{"formula": "wurtzite BP", "sg": "P6₃mc, hexagonal", "measured": "BP (F-43m): zone-centre LO phonon 25 THz", "xc": "r2SCAN", "ωLO,max [1/cm]": 820}
{"formula": "Ca₂P₂S₆", "sg": "P2₁/c, monoclinic", "xc": "r2SCAN", "ωLO,max [1/cm]": 625}
{"formula": "ordered inverse spinel Zn₂TiO₄", "xc": "r2SCAN", "ωLO,max [1/cm]": 720}
{"formula": "orthorhombic SnSe", "sg": "Pnma, orthorhombic", "xc": "r²SCAN and r²SCAN+rVV10", "ωLO,max [1/cm]": 190}
{"formula": "MgWO₄", "sg": "P2/c, monoclinic", "xc": "r2SCAN", "ωLO,max [1/cm]": 929}
{"formula": "BiNi₂FeO₆", "sg": "R3, rhombohedral", "xc": "r²SCAN+U and HSE06", "ωLO,max [1/cm]": 626}
{"formula": "β-MnS", "sg": "F-43m, cubic", "xc": "r²SCAN and HSE06", "ωLO,max [1/cm]": 349}
{"formula": "Sr₃CaRhO₆", "sg": "R-3c, rhombohedral", "xc": "PBEsol+U", "ωLO,max [1/cm]": 581}
{"formula": "double perovskite Sr₂CoUO₆", "xc": "r²SCAN+U and HSE06", "ωLO,max [1/cm]": 684}
{"formula": "K2Pb2O3", "sg": "I213", "xc": "r2SCAN", "ωLO,max [1/cm]": 619}
{"formula": "NH₄Ni(HCO₂)Cl₂", "sg": "C2/c, monoclinic", "xc": "r²SCAN+U+rVV10 and HSE06", "ωLO,max [1/cm]": 3422}
{"formula": "6H-perovskite Ba₃LuRu₂O₉", "xc": "r²SCAN and HSE06", "ωLO,max [1/cm]": 726}
{"formula": "Sr₂MgUO₆", "sg": "P2₁/c, monoclinic", "xc": "r2SCAN", "ωLO,max [1/cm]": 689}
{"formula": "Ru₂ZrSi", "sg": "Fm-3m, cubic", "xc": "r2SCAN", "ωLO,max [1/cm]": 313}
{"formula": "Mg₂PdO₄", "sg": "Imma, orthorhombic", "xc": "r2SCAN", "ωLO,max [1/cm]": 717}
{"formula": "Sr₂SiTe₂S₂", "sg": "P2₁/m, monoclinic", "xc": "r²SCAN and r²SCAN+rVV10", "ωLO,max [1/cm]": 518}